Calculated properties

YCo (space group P2₁/m, No. 11); SevenNet-l3i5 (machine-learned potential); volume of the unit cell 80.69 Å³; number of formula units Z 2; volume per atom 20.17 Å³
Ir₂S₃ (space group Pbcn, No. 60); r2SCAN+D3; unit cell volume 312.2 Å³; number of atoms in the cell 20
cubic NiCr₂O₄; MACE-MPA-0 (machine-learned potential); unit cell volume (56 atoms) 599.4 Å³; volume per atom 10.70 Å³
H₂Hg₂SiO₅ (space group Imm2, No. 44); MACE-MPA-0 (machine-learned potential) (remark: doubtful: it relaxed to a cell whose proportions differ from the given one's by over 8%); volume of the unit cell 607.6 Å³; number of formula units Z 4
hexagonal close-packed Nb; PBEsol; unit-cell volume 35.91 Å³; number of atoms in the cell 2; volume per atom 17.96 Å³
CoGe₂ (space group Cmce, No. 64); r2SCAN+rVV10; volume of the conventional unit cell 335.6 Å³; number of atoms in the cell 24
LiIn₂S₄ (space group Fd-3m, No. 227); r2SCAN; unit cell volume 1230 Å³; number of formula units Z 8; volume per atom 21.96 Å³
NaLiTiCoO₄ (space group Cm, No. 8); PBE; volume of the conventional unit cell (16 atoms) 162.5 Å³
TaMnNi₂ (space group P4/mmm, No. 123); PET-OMat-S (machine-learned potential); cell volume V 50.38 Å³; number of formula units Z 1
CoNbGe₂ (space group P4/nmm, No. 129); PET-OMat-S (machine-learned potential); volume of the unit cell 120.5 Å³; number of formula units Z 2
Al2WO6 (space group R3); r2SCAN+rVV10; volume of the unit cell (hexagonal axes) 274.1 Å³; number of atoms in the cell 27
BaAg2Bi4 (space group Cmmm); r2SCAN+D3(BJ); unit cell volume (Z = 2) 420.6 Å³; volume per atom 30.04 Å³
umangite (Cu₃Se₂); PBEsol; unit-cell volume (10 atoms) 168.6 Å³
Nd2Zr2O7 (space group Fd-3m); B3LYP; unit cell volume (88 atoms) 1254 Å³
BaAg₂Pb₂ (space group I4/mmm, No. 139); PET-OMAD-S (machine-learned potential); cell volume V 281.9 Å³; number of formula units Z 2; volume per atom 28.19 Å³
sudovikovite (PtSe₂); r2SCAN+rVV10; cell volume V (3 atoms) 63.64 Å³
Pd14ZnAl (space group P4/mmm); r2SCAN; volume of the unit cell 235.2 Å³; number of formula units Z 1; volume per atom 14.70 Å³
Pb₂SnTiO₆ (space group R3m, No. 160); PET-OMat-S (machine-learned potential); unit cell volume (hexagonal axes, Z = 3) 405.9 Å³; volume per atom 13.53 Å³
Ca2AlGa7 (space group C222); r2SCAN; cell volume V 396.5 Å³; number of formula units Z 2
Mg2NiN2 (space group C2/m); r2SCAN; unit-cell volume (Z = 4) 240.2 Å³
Si53B (space group F-43m); HSE06; unit cell volume (216 atoms) 4275 Å³; volume per atom 19.79 Å³
BiTeBr (space group P21/m); MACE-MPA-0+D3(BJ) (machine-learned potential); volume of the conventional unit cell (6 atoms) 212.3 Å³
HfSi₂ (space group Fm-3m, No. 225); PBEsol; conventional cell volume 237.0 Å³; number of formula units Z 4; volume per atom 19.75 Å³
Cu8InSn2 (space group C2/m); PBEsol; conventional cell volume (22 atoms) 313.0 Å³; volume per atom 14.23 Å³